Computed values

formula; space group; functional; remark; result; experiment
Mg2Cr3VS8; R-3m; r2SCAN; -; "distance to the convex hull 19 meV/atom; cohesive energy of the solid 4.27 eV atom⁻¹; theoretical density 3.20 g/cc"; -
AgBiW2O8; I-4; r2SCAN; -; "distance to the convex hull 11 meV/atom; cohesive energy of the solid 5.52 eV atom⁻¹; theoretical density 8.34 g/cc; ΔE_f with SOC -1.816 eV atom⁻¹"; -
CsCuO; Cmcm; r2SCAN+rVV10; -; "distance to the convex hull 0.0 meV/atom; cohesive energy of the solid 3.68 eV atom⁻¹; theoretical density 4.67 g/cc"; -
Er2Ge2O7; P41212; r2SCAN; 4f levels left out; "distance to the convex hull 16 meV/atom; theoretical density 7.00 g/cc"; density = 6.99 g/cm³ (directly measured density)
Ba2SnTe2S2; P21/m; r2SCAN+rVV10; -; "distance to the convex hull 0.0 meV/atom; cohesive energy of the solid 4.26 eV atom⁻¹; theoretical density 5.09 g/cc; ΔE_f with SOC -1.530 eV atom⁻¹"; -
Ba2GeO2Te2; P21/m; r2SCAN+rVV10; -; "distance to the convex hull 82 meV/atom; cohesive energy of the solid 4.72 eV atom⁻¹; theoretical density 5.80 g/cc; ΔE_f with SOC -1.970 eV atom⁻¹"; -
CsAg5Cl8; P-1; r2SCAN+rVV10; -; "distance to the convex hull 39 meV/atom; cohesive energy of the solid 2.83 eV atom⁻¹; theoretical density 4.67 g/cc"; -
C16H17N3O2; P-1; r2SCAN+rVV10; -; "distance to the convex hull 144 meV/atom; cohesive energy of the solid 5.00 eV atom⁻¹; theoretical density 1.37 g/cc"; -